Calculated properties

[r2SCAN] Mg₂ZnRuO₆ [R3, no. 146]: resistivity times mean free path along worst axis = 83.4 ×10⁻¹⁶ Ω m², spin polarisation of current = 100 %
[AM05] cubic rubidium calcium fluoride: isotropic shear modulus = 27.0 GPa, isotropic Young's modulus = 68.1 GPa, isotropic Poisson's ratio = 0.264, elastic constant C11 = 103 GPa, elastic constant C12 = 20.6 GPa, elastic constant C13 = 20.6 GPa [experimental value: shear modulus = 27.28 GPa (perovskite, 298 K, Hill average of measured single-crystal constants, ultrasonic pulse), Poisson's ratio = 0.27 (cubic perovskite, 298 K, Hill average of measured single-crystal elastic constants, ultrasonic pulse)]
[r²SCAN+rVV10] Cs2Li2ThTe4 [C2/m]: rms displacement along one axis at 0 K (Cs) = 0.050 Å, rms displacement along one axis at 0 K (Li) = 0.095 Å, rms displacement along one axis at 0 K (Th) = 0.033 Å, rms displacement along one axis at 0 K (Te) = 0.043 Å
[r²SCAN+rVV10] C8H5Br3FNO [P-1]: electron effective mass = 4.90 m_e
[r²SCAN with HSE06 band edges] BeCdGe₂P₄ [I4̄, no. 82], Ge antisite on the Be site (Ge_Be), growth conditions most conducive to defect formation (remark: further charges may be stable): formation energy with Fermi level in mid gap = 0.83 eV
[r²SCAN+rVV10] MgCdMo₂O₈ [P2, no. 3]: electron effective mass = 1.77 m_e
[r2SCAN] spinel sodium tungstate: energy above hull = 0.0 meV/atom, cohesive energy = 5.41 eV/atom, density = 5.20 g/cm³, formation energy with spin-orbit coupling = -2.332 eV/atom [experimental value: formation enthalpy = -1547 kJ/mol]
[SevenNet-0+D3(BJ) (machine-learned potential)] NaAlS₂ [P3̄m1, no. 164]: volume = 17.4 Å³/atom
[r2SCAN] LiCu₃MnSe₄ [P4̄3m, no. 215]: reflectance (450 nm) = 25 %, reflectance (550 nm) = 19 %, reflectance (633 nm) = 14 %, reflectance (650 nm) = 13 %
[r²SCAN shifted to the HSE06 gap] CaEuP₂O₇ [P1̄, no. 2]: onset of direct absorption at 1 per μm = 3.73 eV, computed onset above band gap = 0.48 eV, onset of direct absorption at 10 per μm = 9.77 eV, direct absorption at 589 nm = 0.00 per μm, efficiency of an ideal solar cell 0.5 μm thick by direct absorption = 0.8 %
[HSE06] YPbO₂Cl [I4mm, no. 107], fixed LaPbO₂Cl cell: mean distance to the nearest neighbour = 2.480 Å, mean distance from the Y site to its 4 nearest neighbours = 2.235 Å
[r²SCAN+U shifted to the HSE06 gap] MgMnP₂O₇ [P2₁/c, no. 14]: refractive index at long wavelengths = 1.64, electronic permittivity = 2.68, refractive index at 589 nm = 1.65, birefringence at long wavelengths = 0.018, birefringence at 589 nm = 0.018, Abbe number = 75
[r²SCAN with HSE06 band edges] Ga₄SnS₇ [Pc, no. 7], Sn-site Sb (Sb_Sn): unpaired electrons (charge +1) = 0.00, unpaired electrons (charge 0) = 1, unpaired electrons (charge -1) = 0.00, unpaired electrons (charge -3) = 0.00
[LAK] SrCaS₂O₈ [R3̄, no. 148], +0.8% [0001] uniaxial strain: electron effective mass = 0.48 m_e
[r²SCAN, against HSE06's band edges] AgGeSiP₃ [Cm, no. 8], Cl interstitial (Clᵢ): defect's donor level, below the conduction-band bottom = 0.28 eV, defect's acceptor level, above the valence-band top = 0.22 eV, defect's deepest level, from the nearer band edge = 0.09 eV
[r2SCAN] CaMg3Pd [Cmmm]: interband ε2 (0.5 eV) = 79, interband ε2 (0.75 eV) = 43, interband ε2 (1 eV) = 29, interband ε2 (1.25 eV) = 19, interband ε2 (1.5 eV) = 11, interband ε2 (2 eV) = 8.5